{"compound": "PtCuPS₂", "space_group": "Cmc2₁", "method": "HISS", "cell volume [Å³]": 327.7, "number of atoms in the cell": 20}
{"compound": "BaCaSn", "space_group": "Pnma", "method": "HSE06 hybrid DFT", "unit cell volume (12 atoms) [Å³]": 460.0, "volume per atom [Å³]": 38.33}